Simulation summary

LiScRhAs (space group F-43m) was studied in r2SCAN, where its unit cell volume equals 235.6 Å³, its number of atoms in the cell equals 16 and its volume per atom equals 14.73 Å³.

CuScS2 (space group R3m) was studied in r2SCAN, where its unit cell volume (hexagonal axes) equals 222.4 Å³ and its number of atoms in the cell equals 12.

Within PBEsol, TiCrP8 (space group C2) is found to have a unit cell volume (Z = 2) of 310.9 Å³.

Fe2Al (space group C2/m) was studied in r2SCAN, where its unit cell volume equals 225.0 Å³, its number of formula units Z equals 6 and its volume per atom equals 12.50 Å³.

InP was studied in RPBE, where its unit cell volume (8 atoms) equals 217.8 Å³.

La4ZnGeO (space group Cmcm) was studied in r2SCAN, where its unit cell volume (28 atoms) equals 762.7 Å³.

Within PET-OMat-S+D3(BJ) (machine-learned potential), HfZr3S3Se5 (space group Cm) is found to have a unit cell volume (24 atoms) of 564.0 Å³.

Within r2SCAN, RbLa2TlSe4 (space group P-6m2) is found to have a unit cell volume (Z = 1) of 267.0 Å³.